DFT results

- Ag<sub>12</sub>In<sub>3</sub>Bi (Im-3m, no. 229): r2SCAN density of states within about 0.4 eV of the Fermi level 0.296 states/eV per atom
- Heusler ScPd<sub>2</sub>Sn (Fm-3m, no. 225), titanium atom occupying a scandium lattice site, 1 in 8: PBEsol density of states within about 0.4 eV of the Fermi level 0.485 states/eV per atom
- Nb3MoS8 (R3m): r2SCAN density of states within about 0.4 eV of the Fermi level 0.592 states/eV per atom
- Zr5Se6Te4 (P-3m1): rVV10 density of states within about 0.4 eV of the Fermi level 0.298 states/eV per atom, shear modulus (Hill average) 20.05 GPa, Young's modulus (Hill average) 49.79 GPa, elastic constant C11 85.74 GPa, elastic constant C12 19.67 GPa, elastic constant C13 13.02 GPa
- Cd<sub>5</sub>Sn<sub>3</sub>Se<sub>8</sub> (R-3m, no. 166): vdW-DF-cx density of states within about 0.4 eV of the Fermi level 0.153 states/eV per atom
- SrLa<sub>5</sub>Au<sub>6</sub> (Cmmm, no. 65): SG4 density of states within about 0.4 eV of the Fermi level 0.856 states/eV per atom
- WRu3Si2 (P4/mmm), Ge substituting for Si, 5.56% Ge: r2SCAN (remark: doubtful) density of states within about 0.4 eV of the Fermi level 0.395 states/eV per atom
- BaAg<sub>2</sub>BiP (P4/nmm, no. 129), gold atom occupying a silver lattice site (4-fold site), 1 in 16: HSE06 density of states within about 0.4 eV of the Fermi level 0.193 states/eV per atom
- SrCo<sub>2</sub>Ga (Pmmn, no. 59): optB88-vdW (remark: doubtful: the average over energy may be far from the value at the Fermi level itself, and can even change the other way) density of states within about 0.4 eV of the Fermi level 0.846 states/eV per atom
- RuCoNi3Ag3 (P1): HSE06 density of states within about 0.4 eV of the Fermi level 0.310 states/eV per atom, spin polarisation near the Fermi level -22.48 %, largest spin moment on one atom 2.183 μB
- CoIrPt<sub>4</sub>Al<sub>8</sub> (C2/m, no. 12), -0.8% biaxial strain in the (010) plane: r2SCAN+rVV10 density of states within about 0.4 eV of the Fermi level 0.170 states/eV per atom
- Hf<sub>3</sub>ZrRh<sub>2</sub> (P4mm, no. 99): HSE06 density of states within about 0.4 eV of the Fermi level 0.538 states/eV per atom
- PtMg<sub>3</sub> (Pm-3m, no. 221): HSE06 density of states within about 0.4 eV of the Fermi level 0.286 states/eV per atom, highest zone-centre vibration of the computed cell 336.8 cm⁻¹
- WTi<sub>3</sub>O<sub>8</sub> (P2/m, no. 10), neutral tungsten-on-titanium antisite (site 1 of 2), 24-atom cell: r2SCAN (remark: doubtful: the cells may differ in a second way, such as a distortion that only some of them made, so their differences needn't come from the stated change) density of states within about 0.4 eV of the Fermi level 0.367 states/eV per atom
- Y4AsSb2Se (P2/m): v2-sregTM density of states within about 0.4 eV of the Fermi level 0.266 states/eV per atom
- ScIrCoB<sub>2</sub> (I-4m2, no. 119), neutral cobalt monovacancy, 25-atom cell: r2SCAN+rVV10 density of states within about 0.4 eV of the Fermi level 0.414 states/eV per atom
- ZrTaCSn (P3m1, no. 156), P3m1 order with 33% unlike pairs: PBEsol density of states within about 0.4 eV of the Fermi level 0.473 states/eV per atom
- TaFe<sub>4</sub>Zn (F-43m, no. 216): HSE12 density of states within about 0.4 eV of the Fermi level 0.484 states/eV per atom, spin polarisation near the Fermi level -35.14 %, largest spin moment on one atom 2.926 μB
- VW<sub>4</sub>Ge<sub>2</sub>Si<sub>8</sub> (Fmm2, no. 42), neutral vanadium-on-germanium antisite, 45-atom cell: PBEsol density of states within about 0.4 eV of the Fermi level 0.256 states/eV per atom
- La<sub>8</sub>Sc<sub>2</sub>Sb<sub>2</sub>SeS<sub>3</sub> (C2/m, no. 12), on the lattice of La8Al2Sb2SeS3: r2SCAN density of states within about 0.4 eV of the Fermi level 1.021 states/eV per atom
- Si<sub>4</sub>C<sub>3</sub>Ge (Pm, no. 6): r2SCAN density of states within about 0.4 eV of the Fermi level 0.083 states/eV per atom
- La<sub>2</sub>SbSe (Fd-3m, no. 227), +2.4% biaxial strain in the (001) plane, other dimensions held: PBEsol density of states within about 0.4 eV of the Fermi level 0.479 states/eV per atom, energy relative to the unstrained cell 17.81 meV/atom, mean in-plane stress, positive in tension 3.689 GPa
- VPd2Zn (Fmmm): PBEsol density of states within about 0.4 eV of the Fermi level 0.860 states/eV per atom, shear modulus (Hill average) 70.35 GPa, Young's modulus (Hill average) 186.6 GPa, highest zone-centre vibration of the computed cell 251.5 cm⁻¹, largest spin moment on one atom 1.535 μB, Poisson's ratio (Hill average) 0.326
- LaAu<sub>5</sub>Ga<sub>2</sub>Sn (P4/mmm, no. 123), zinc atom occupying a gallium lattice site, 1 in 8: LDA density of states within about 0.4 eV of the Fermi level 0.405 states/eV per atom
- ScHf5N6 (C2/m): SCAN+rVV10 density of states within about 0.4 eV of the Fermi level 0.287 states/eV per atom
- LiCa<sub>4</sub>P<sub>3</sub>N<sub>6</sub> (Im-3m, no. 229): PBEsol density of states within about 0.4 eV of the Fermi level 0.414 states/eV per atom, shear modulus (Hill average) 38.28 GPa, Young's modulus (Hill average) 96.86 GPa, elastic constant C11 121.5 GPa, elastic constant C12 42.30 GPa, elastic constant C44 37.43 GPa
- Ti<sub>6</sub>ZnBi (Pm-3, no. 200): r2SCAN+SOC density of states within about 0.4 eV of the Fermi level 1.309 states/eV per atom
- Cu2GeTe3 (Fdd2), neutral Te vacancy (site 3 of 3), 24-atom cell: HSE06 density of states within about 0.4 eV of the Fermi level 0.284 states/eV per atom
- B1 scandium monoselenide: r2SCAN density of states within about 0.4 eV of the Fermi level 0.637 states/eV per atom
- NiRu<sub>2</sub>Si<sub>2</sub> (Pmma, no. 51): r2SCAN density of states within about 0.4 eV of the Fermi level 0.756 states/eV per atom
- CaCrOTe (Pmn21): r2SCAN density of states within about 0.4 eV of the Fermi level 0.288 states/eV per atom, spin polarisation near the Fermi level -15.88 %, largest spin moment on one atom 3.063 μB
- Sc2Ta2BC2 (P1), on the lattice of Sc2Mo2BC2: HSE06 density of states within about 0.4 eV of the Fermi level 0.306 states/eV per atom